orthorhombic Rh₂B(001) surface in Pnnm, t_film = 9.4 Å / rev-vdW-DF2 (remark: doubtful: it includes the strain energy of another functional's geometry) / surface energy 2.85 J/m2
wurtz-stannite Cu₂HgSiS₄(120) surface, top layer Si, then CuS / r²SCAN / surface energy 0.42 J/m2
RuB4 in Pmmn, (100) surface / r²SCAN / surface energy 2.14 J/m2
cubic Sc₄RhIn₃(111) surface in Im3̄m / r²SCAN / surface energy 1.14 J/m2
trigonal EuAl₂Ge₂(112̄0) surface in P3̄m1, t_film = 4.2 Å / HSE12 (remark: doubtful: it includes the strain energy of another functional's geometry) / surface energy 0.86 J/m2
rhombohedral AcWN₃(022̄1) surface in R3c / r²SCAN+rVV10 (remark: may be polar) / surface energy 1.86 J/m2
tetragonal Co₃PdNi₃(100) surface in I4mm, t_film = 5.0 Å / WC (remark: doubtful: it includes the strain energy of another functional's geometry) / surface energy 2.62 J/m2
6H-barium germanate(112̄2) surface / r²SCAN / surface energy 0.84 J/m2
monoclinic RbInS₂(001) surface in C2/c, top layer S, then Rb / r²SCAN+rVV10 / surface energy 0.33 J/m2
tetragonal CaLaZn(100) surface in I4mm, t_film = 3.6 Å / WC (remark: doubtful: it includes the strain energy of another functional's geometry) / surface energy 1.14 J/m2
C15 EuPt₂(110) surface, top layer half a layer of Pt, then EuPt / r²SCAN / surface energy 1.49 J/m2
defect chalcopyrite manganese thiogallate(100) surface, top layer half a layer of S, then half a layer of S and MnGa₂ / r²SCAN / surface energy 0.64 J/m2